First-principles data

When Ga2AuRh2 (space group P4/mbm, no. 127) is calculated with DFT-r2SCAN, the n(Ga 4p) per atom summed over filled states is 2.1 and the Ga 4p-band center vs. E_F (occupied states) is -4.15 eV. We ran r2SCAN+rVV10 on PtLa4PS2 (space group P2/m, no. 10) and found that its n(P 3p) per atom summed over filled states is 3.8, its P 3p-band center vs. E_F (occupied states) is -2.39 eV, its n(S 3p) per atom summed over filled states is 4.5 and its S 3p-band center vs. E_F (occupied states) is -4.28 eV. We ran r2SCAN+rVV10 on YNa2KBr6 (space group R3, no. 146) and found that its n(K 3p) per atom summed over filled states is 6.0, its barycentre of the filled part of the K 3p band referenced to the valence band edge E_v is -11.52 eV, its n(Y 4d) per atom summed over filled states is 1.6, its n(Br 4p) per atom summed over filled states is 5.6 and its barycentre of the filled part of the Br 4p band referenced to the valence band edge E_v is -0.92 eV. We ran r2SCAN+U on SnCo3O8 (space group P6_3mc, no. 186) and found that its n(O 2p) per atom summed over filled states is 4.8 and its barycentre of the filled part of the O 2p band referenced to the valence band edge E_v is -2.85 eV. We ran DFT-r2SCAN on Zr5Fe6Al (space group Immm) and found that its n(Zr 4d) per atom summed over filled states is 3.2, its Zr 4d-band center vs. E_F (occupied states) is -2.10 eV, its n(Fe 3d) per atom summed over filled states is 6.8, its Fe 3d-band center vs. E_F (occupied states) is -2.11 eV, its n(Al 3p) per atom summed over filled states is 2.6 and its Al 3p-band center vs. E_F (occupied states) is -2.90 eV. When Ag5RbCl8 (space group P-1, no. 2) is calculated with r2SCAN+rVV10, the n(Rb 4p) per atom summed over filled states is 6.0, the barycentre of the filled part of the Rb 4p band referenced to the valence band edge E_v is -10.14 eV, the n(Ag 4d) per atom summed over filled states is 9.7, the barycentre of the filled part of the Ag 4d band referenced to the valence band edge E_v is -2.65 eV, the n(Cl 3p) per atom summed over filled states is 5.5 and the barycentre of the filled part of the Cl 3p band referenced to the valence band edge E_v is -2.87 eV. When SnSbAs (space group Imm2, no. 44) is calculated with r2SCAN+rVV10, the n(Sn 5s) per atom summed over filled states is 1.6, the Sn 5s-band center vs. E_F (occupied states) is -7.00 eV, the n(Sn 5p) per atom summed over filled states is 2.2, the n(Sb 5s) per atom summed over filled states is 1.7, the Sb 5s-band center vs. E_F (occupied states) is -9.27 eV and the n(Sb 5p) per atom summed over filled states is 3.1. When Sc6GeSi2S3 (space group C2/m, no. 12) is calculated with DFT-r2SCAN, the n(Sc 3d) per atom summed over filled states is 1.8, the Sc 3d-band center vs. E_F (occupied states) is -2.51 eV, the n(Ge 4s) per atom summed over filled states is 1.4, the Ge 4s-band center vs. E_F (occupied states) is -8.28 eV, the n(Ge 4p) per atom summed over filled states is 3.3 and the Ge 4p-band center vs. E_F (occupied states) is -1.78 eV. When InSb2O4Cl (space group P4/mmm) is calculated with DFT-r2SCAN, the n(In 5s) per atom summed over filled states is 0.6, the barycentre of the filled part of the In 5s band referenced to the valence band edge E_v is -6.23 eV, the n(In 5p) per atom summed over filled states is 0.7, the barycentre of the filled part of the In 5p band referenced to the valence band edge E_v is -4.65 eV, the n(Sb 5s) per atom summed over filled states is 1.6 and the barycentre of the filled part of the Sb 5s band referenced to the valence band edge E_v is -6.76 eV. When Zn6PdRh (space group Fmmm, no. 69) is calculated with DFT-r2SCAN, the n(Rh 4d) per atom summed over filled states is 8.9, the Rh 4d-band center vs. E_F (occupied states) is -2.30 eV, the n(Pd 4d) per atom summed over filled states is 9.6, the Pd 4d-band center vs. E_F (occupied states) is -3.46 eV, the n(Zn 3d) per atom summed over filled states is 10 and the Zn 3d-band center vs. E_F (occupied states) is -7.68 eV. We ran DFT-r2SCAN on orthorhombic La(CO3)(OH) (space group P2_12_12_1, no. 19) and found that its n(C 2p) per atom summed over filled states is 1.4, its barycentre of the filled part of the C 2p band referenced to the valence band edge E_v is -5.67 eV, its n(O 2p) per atom summed over filled states is 4.7 and its barycentre of the filled part of the O 2p band referenced to the valence band edge E_v is -2.45 eV. We ran r2SCAN+rVV10 on SnAg2NaF8 (space group P2/m, no. 10) and found that its n(F 2p) per atom summed over filled states is 5.6 and its barycentre of the filled part of the F 2p band referenced to the valence band edge E_v is -4.07 eV.